crystal, symmetry, case, functional, result
tetragonal C5 Si4 Ti1, "I-4m2, tetragonal", -, DFT (PBEsol), bulk modulus 208 GPa
trigonal Ca1 S3 Sr2, "P-3m1, trigonal", -, DFT (r2SCAN), energy of formation -2.5 eV per atom
triclinic Cr1 F6 Li1, "P-1, triclinic", (2-10) facet, r2SCAN+U+rVV10, surface energy 0.2 J/m²
rhombohedral Hf4 N5 Sc1, "R-3m, rhombohedral", -, DFT (r2SCAN), resistivity times mean free path along worst axis 11.3 ×10⁻¹⁶ Ω m²